Mn₃CrV₄ [P4/mmm, No. 123]
functional: DFT-r2SCAN
elastic constant C11: 237 GPa
elastic constant C12: 27.2 GPa
elastic constant C13: 23.5 GPa
elastic constant C33: 276 GPa
elastic constant C44: 70.1 GPa
elastic constant C66: 71.4 GPa

SnSiAs₂ [R3m, No. 160]
functional: TASK
computed Eg^dir − Eg (TASK): 0.36 eV

Ir₆MnMo [P-6m2, No. 187]
functional: DFT-r2SCAN
computed energy band gap: 0.00 eV

Zn₄RbP₃ [P4/mmm, No. 123], positive charge carriers (holes)
functional: HSE06 with spin–orbit coupling
thermopower at 600 K for a doping level of 1e+18 cm⁻³: 666 μV K⁻¹
thermopower at 600 K for a doping level of 1e+19 cm⁻³: 468 μV K⁻¹
thermopower at 600 K for a doping level of 1e+20 cm⁻³: 273 μV K⁻¹
thermopower at 600 K for a doping level of 1e+21 cm⁻³: 99 μV K⁻¹

Pd₆FeMn [P4/mmm, No. 123]
functional: DFT-r2SCAN
density of electronic states at εF: 0.65 per eV per atom

VNiTlBr₆ [C2, No. 5]
functional: DFT-HSE06
maximum absolute local magnetic moment on V (atomic-sphere integration): 1.84 μ_B
maximum absolute local magnetic moment on Ni (atomic-sphere integration): 1.64 μ_B

Ba₂SiTe₄ [Pnma, No. 62]
functional: r2SCAN+rVV10
occupied Te 5p band center relative to the valence band maximum: -1.93 eV

orthorhombic BaTiO₃(010) grown on perovskite GdScO₃(001)
functional: r2SCAN+rVV10
work of interfacial separation: 2.78 J/m2
shortest film–substrate distance: 2.05 Å

C8H24La2O20P4 [P-1]
functional: r2SCAN+rVV10
average QTAIM charge of La: 2.33 e
average QTAIM charge of H: 0.50 e
average QTAIM charge of C: -0.35 e
average QTAIM charge of P: 3.65 e
average QTAIM charge of O: -1.42 e

BiMgRbCl₆ [P312, No. 149]
functional: AK13
median of the energy distribution of optical transitions: 11.33 eV

OsSr₂O₅ [Pnma, No. 62]
functional: DFT-r2SCAN
bandgap pressure coefficient αP: -10.6 meV/GPa
computed hydrostatic deformation potential of the gap (dE_g/dlnV): 1.04 eV
computed V(∂Eg^dir/∂V): 1.49 eV
slope of ln(magnetic moment) vs. ln(volume): 0.34
bulk modulus: 98.4 GPa

ZnCo₂B [C2/m, No. 12]
functional: DFT-r2SCAN
average Bader volume per Co atom: 10.4 Å³
average Bader volume per Zn atom: 12.0 Å³
average Bader volume per B atom: 6.8 Å³